Al₅In₃N₈ (Cm, no. 8) by PET-OMat-S (machine-learned potential) → cell volume V 398.4 Å³, number of formula units Z 2, volume per atom 12.45 Å³
Sn3TeSe3 (P21/m) by PBEsol → volume of the unit cell 408.9 Å³, number of atoms in the cell 14, volume per atom 29.21 Å³
Sm₅Fe₂Bi₆ (Pbam, no. 55) by PBE → volume of the unit cell (26 atoms) 774.0 Å³, volume per atom 29.77 Å³
Ag2CdVF8 (I-4) by PBE+U → volume of the conventional unit cell (Z = 2) 332.9 Å³
Hf₇C₅Bi₄ (P-3m1, no. 164) by r2SCAN → volume of the conventional unit cell 299.7 Å³, number of formula units Z 1
Au5Zn4Sn (P4/mmm) by r2SCAN → volume of the unit cell (10 atoms) 168.5 Å³
K₂TeO₃ (P-3, no. 147) by r2SCAN+rVV10 → unit cell volume (Z = 2) 233.6 Å³
MgNdPtGe₂ (I-4m2, no. 119) by HSE06 → unit-cell volume 192.9 Å³, number of formula units Z 2, volume per atom 19.29 Å³
Ag₇Cu (Cmmm, no. 65) by HISS → volume of the unit cell 272.9 Å³, number of atoms in the cell 16, volume per atom 17.06 Å³
InAsTe₃ (P2₁/m, no. 11) by vdW-DF-cx → unit cell volume (Z = 2) 290.9 Å³
KMn₂F₇ (Cmmm, no. 65) by HSE06 → volume of the unit cell (20 atoms) 288.7 Å³
ScGa₈V₇O₂₄ (P-3m1, no. 164) by r2SCAN+U → volume of the conventional unit cell 417.6 Å³, number of atoms in the cell 40
BaPbZr2O6 (P4/mmm) by PBEsol → unit cell volume 144.3 Å³, number of formula units Z 1
HfZrTi2N4 (Pmmm) by PBE → unit cell volume 87.17 Å³, number of formula units Z 1, volume per atom 10.90 Å³
Sr4NF5 (Immm) by r2SCAN → volume of the unit cell (20 atoms) 365.8 Å³
BaBi₂O₄ (P6₃/mmc, no. 194) by r2SCANh → volume of the conventional unit cell 285.9 Å³, number of atoms in the cell 14, volume per atom 20.42 Å³
Y3MnAl3Si2 (P-62m) by PBEsol (remark: not the ground state) → unit cell volume 168.2 Å³, number of formula units Z 1
Rb₂AgIrCl₆ (I4/m, no. 87) by PBEsol → volume of the unit cell 491.6 Å³, number of atoms in the cell 20, volume per atom 24.58 Å³
SiGe (P6₃/mmc, no. 194) by PET-MAD-S 1.6 (machine-learned potential) → volume of the conventional unit cell (4 atoms) 70.96 Å³
MoPd₃ (I4/mmm, no. 139) by PBEsol → conventional cell volume (Z = 2) 116.1 Å³, volume per atom 14.51 Å³
Sc₂Ni₂O₇ (Fd-3m, no. 227) by PBEsol → conventional cell volume 839.2 Å³, number of formula units Z 8, volume per atom 9.537 Å³
Ti₂MoSb (P4/mmm, no. 123) by r2SCAN → unit cell volume (Z = 1) 69.05 Å³
LiSrP (Pnma, no. 62) by PET-OMAD-S (machine-learned potential) → volume of the conventional unit cell 251.6 Å³, number of atoms in the cell 12
D019 WIr₃ (P6₃/mmc, no. 194) by PBEsol → unit cell volume 114.3 Å³, number of atoms in the cell 8